crystal  symmetry  method  result
Hf2CS  R3m  r2SCAN+SOC  unit cell volume (hexagonal axes, 12 atoms) 177.8 Å³; volume per atom 14.82 Å³
AgCuGa2  Pmm2  BEEF-vdW  unit-cell volume 66.23 Å³; number of atoms in the cell 4
Al5Ru2Co2Rh  P4/mmm  hybrid DFT (HSE06)  unit cell volume 123.8 Å³; number of atoms in the cell 10
BaPbCl4  P4/mmm  DFT (r2SCAN)  conventional cell volume 184.4 Å³; number of formula units Z 1
CdGeN2  I-42d  DFT (r2SCAN)  cell volume (16 atoms) 208.8 Å³; volume per atom 13.05 Å³
Al4Eu  I4/mmm  PET-OMat-S (machine-learned potential)  conventional cell volume 212.7 Å³; number of formula units Z 2
ZrSnS4  Imma  optB88-vdW  unit cell volume 578.2 Å³; number of formula units Z 4
PtPd6Si  R-3  DFT (r2SCAN)  unit cell volume (hexagonal axes) 365.0 Å³; number of atoms in the cell 24
CaNi3Si7  R-3c  DFT (PBE)  volume of the conventional unit cell (hexagonal axes, 66 atoms) 920.7 Å³
Hf2MgSrO6  P42/nmc  DFT (r2SCAN)  conventional cell volume 497.2 Å³; number of formula units Z 4
InKO2  R-3m  DFT (r2SCAN)  unit-cell volume (hexagonal axes, Z = 3) 173.6 Å³; volume per atom 14.47 Å³
MgNi8Zn11Ge4  Cm  r2SCAN+rVV10  cell volume (48 atoms) 625.0 Å³
TiW  Fd-3m  DFT (PBEsol)  volume of the unit cell (Z = 8) 251.0 Å³
ordered NaTa0.5Nb0.5O3  P4/m  DFT (PBE)  volume of the conventional unit cell 122.4 Å³; number of atoms in the cell 10
V4Mn3CaO12  Im-3  DFT (PBE)  unit cell volume (Z = 2) 410.6 Å³; volume per atom 10.27 Å³
SnGeSi10  Pm  PET-MAD-S 1.6 (machine-learned potential)  cell volume 256.9 Å³; number of atoms in the cell 12; volume per atom 21.41 Å³
Rh8BaK7Rb16Cl48  Cm  HSEsol  conventional cell volume (160 atoms) 5179 Å³; volume per atom 32.37 Å³
AlNi2Mg  P4/mmm  DFT (r2SCAN)  cell volume V 50.94 Å³; number of atoms in the cell 4; volume per atom 12.73 Å³
ReSTe  F-43m  DFT (PBE)  unit cell volume 1056 Å³; number of formula units Z 16
TaLaBa2O6  R-3  SevenNet-0 (machine-learned potential)  unit cell volume (hexagonal axes) 498.0 Å³; number of formula units Z 3
Au4N3F3  C2  PET-MAD-S 1.6 (machine-learned potential)  unit-cell volume 293.2 Å³; number of atoms in the cell 20; volume per atom 14.66 Å³
Pd6MoMg  P4/mmm  hybrid DFT (HSE06)  volume of the unit cell 119.4 Å³; number of atoms in the cell 8
AlFe2La  R-3m  mBEEF  unit cell volume (hexagonal axes) 232.7 Å³; number of atoms in the cell 12; volume per atom 19.39 Å³
4H-ZnS  -  RPBE  cell volume V 166.5 Å³; number of atoms in the cell 8; volume per atom 20.81 Å³